DFT results

r2SCAN run on tetragonal CuSn (space group I4/mmm, no. 139) finished: unit-cell volume = 153.7 Å³, number of formula units Z = 4, volume per atom = 19.21 Å³
MACE-MPA-0 (machine-learned potential) run on monoclinic Li2TaNbO6 (space group C2/m, no. 12) finished: cell volume V = 504.2 Å³, number of formula units Z = 4
r2SCAN run on rhombohedral W2CrFe3 (space group R-3m, no. 166) finished: volume of the conventional unit cell (hexagonal axes) = 227.5 Å³, number of formula units Z = 3
r²SCAN+D3(BJ) run on monoclinic PNO2Br6 (space group C2/m, no. 12) finished: unit cell volume = 503.7 Å³, number of atoms in the cell = 20
RPBE run on tetragonal CoAl3 (space group P4/mmm, no. 123) finished: volume of the unit cell (Z = 1) = 58.15 Å³
r2SCAN run on monoclinic Ba3Sr2CaO6 (space group C2, no. 5) finished: cell volume V (Z = 2) = 448.4 Å³
r²SCAN+U run on NbV2O6 (space group P21/c) finished: volume of the conventional unit cell (Z = 4) = 379.8 Å³
LDA run on monoclinic Pd3Se4 (space group C2/m, no. 12) finished: unit-cell volume (14 atoms) = 258.3 Å³
r2SCAN run on orthorhombic CuAgO (space group Cmme, no. 67) finished: cell volume (12 atoms) = 181.0 Å³
PBEsol run on rhombohedral InAlN2 (space group R-3m, no. 166) finished: unit cell volume (hexagonal axes) = 124.8 Å³, number of formula units Z = 3
rev-vdW-DF2 run on Y2Mo4O15 (space group P21/c) finished: unit cell volume = 669.1 Å³, number of formula units Z = 2
PBEsol run on rhombohedral CuIn (space group R-3m, no. 166) finished: cell volume (hexagonal axes) = 104.3 Å³, number of formula units Z = 3
r2SCAN run on monoclinic Ag2CdSiTeS3 (space group Cm, no. 8) finished: cell volume = 387.2 Å³, number of formula units Z = 2
r2SCAN run on tetragonal Sr2AcGaO5 (space group I4/mcm, no. 140) finished: cell volume = 529.2 Å³, number of atoms in the cell = 36, volume per atom = 14.70 Å³
r²SCAN+D3(BJ) run on hexagonal cesium orthoborate (Cs3BO3) (space group P63/m, no. 176) finished: cell volume = 402.3 Å³, number of formula units Z = 2
r²SCAN+rVV10 run on NaBeP (space group P-6m2) finished: conventional cell volume = 51.54 Å³, number of atoms in the cell = 3, volume per atom = 17.18 Å³
HSEsol run on monoclinic Na2CdGe2Se6 (space group Cc, no. 9) finished: volume of the conventional unit cell (Z = 4) = 1196 Å³
TM run on tetragonal ScCuTe2 (space group P-421m, no. 113) finished: cell volume V = 192.7 Å³, number of formula units Z = 2
r2SCAN run on orthorhombic Y2AgCuO4 (space group Amm2, no. 38) finished: unit-cell volume = 2096 Å³, number of atoms in the cell = 160
LDA run on Y3As2Se (space group C2/m) finished: cell volume = 276.1 Å³, number of formula units Z = 2, volume per atom = 23.00 Å³
r²SCAN+U+rVV10 run on trigonal MnRuI6 (space group P312, no. 149) finished: unit cell volume (Z = 1) = 273.6 Å³
rev-vdW-DF2 run on triclinic (NO)(SO2)(BF4) (space group P1, no. 1) finished: unit cell volume (Z = 1) = 152.0 Å³
PBE run on K4Br3Cl (space group Pm-3m) finished: unit cell volume = 291.4 Å³, number of formula units Z = 1
r2SCAN run on ScMn2 (space group Cmcm) finished: volume of the unit cell = 401.5 Å³, number of atoms in the cell = 24